{"formula": "Al10Ge2O19", "sg": "Cmc21", "xc": "DFT (r2SCAN)", "Al rms displacement from equilibrium along a, ⟨u_a²⟩^(1/2), at 298 K [Å]": 0.058, "rms vibrational amplitude of Al in the b direction at 298 K [Å]": 0.067, "rms displacement of Al along c at 298 K [Å]": 0.065, "Ge rms displacement from equilibrium along a, ⟨u_a²⟩^(1/2), at 298 K [Å]": 0.057, "rms vibrational amplitude of Ge in the b direction at 298 K [Å]": 0.059, "rms displacement of Ge along c at 298 K [Å]": 0.065}
{"formula": "MgPdF6 (magnesium palladium fluoride)", "sg": "R-3", "xc": "DFT (r2SCAN)", "rms displacement of Mg along c at 298 K [Å]": 0.086, "Mg RMS displacement ⊥ c at 298 K [Å]": 0.092, "rms displacement of Pd along c at 298 K [Å]": 0.073, "Pd RMS displacement ⊥ c at 298 K [Å]": 0.078, "rms displacement of F along c at 298 K [Å]": 0.112, "F RMS displacement ⊥ c at 298 K [Å]": 0.107}
{"formula": "CsYZnTe3 (cesium yttrium zinc telluride)", "sg": "Cmcm", "xc": "r2SCAN+rVV10", "Cs rms displacement from equilibrium along a, ⟨u_a²⟩^(1/2), at 298 K [Å]": 0.144, "rms vibrational amplitude of Cs in the b direction at 298 K [Å]": 0.143, "rms displacement of Cs along c at 298 K [Å]": 0.186, "Y rms displacement from equilibrium along a, ⟨u_a²⟩^(1/2), at 298 K [Å]": 0.103, "rms vibrational amplitude of Y in the b direction at 298 K [Å]": 0.134, "rms displacement of Y along c at 298 K [Å]": 0.105}
{"formula": "CsTi2Cl7 (cesium titanium chloride)", "sg": "P21/m", "xc": "r2SCAN+U+rVV10", "Cs rms displacement from equilibrium along a, ⟨u_a²⟩^(1/2), at 298 K [Å]": 0.174, "rms vibrational amplitude of Cs in the b direction at 298 K [Å]": 0.165, "rms displacement of Cs along c at 298 K [Å]": 0.160, "Ti rms displacement from equilibrium along a, ⟨u_a²⟩^(1/2), at 298 K [Å]": 0.130, "rms vibrational amplitude of Ti in the b direction at 298 K [Å]": 0.114, "rms displacement of Ti along c at 298 K [Å]": 0.135}